Simulation summary

When rhombohedral Co2PdSn4 (R-3m) is calculated with r2SCAN, the ΔH_f is -0.05 eV atom⁻¹.

We ran PBEsol on monoclinic YScC3N6 (P21/m) ((2+2) SL) and found that its ΔH_f is -0.81 eV atom⁻¹.

When rhombohedral Na2Sr3O4 (R-3m) is calculated with r2SCAN+rVV10, the ΔH_f is -2.48 eV atom⁻¹.

We ran r2SCAN on monoclinic Sc8CoAg2 (Cm) and found that its ΔH_f is -0.08 eV atom⁻¹.